{"compound": "monoclinic Zn(HSO4)2 (zinc hydrogen sulfate)", "space_group": "P2_1/c, #14", "method": "r²SCAN", "cV(298 K) [J/(g K)]": 0.724}
{"compound": "Ho6WO12", "space_group": "R-3", "method": "r²SCAN", "rms displacement of Ho along c at 298 K [angstrom]": 0.063, "r.m.s. amplitude of thermal vibration of Ho transverse to the c-axis at T = 298 K [angstrom]": 0.066, "rms displacement of W along c at 298 K [angstrom]": 0.056, "r.m.s. amplitude of thermal vibration of W transverse to the c-axis at T = 298 K [angstrom]": 0.055, "rms displacement of O along c at 298 K [angstrom]": 0.076, "r.m.s. amplitude of thermal vibration of O transverse to the c-axis at T = 298 K [angstrom]": 0.079}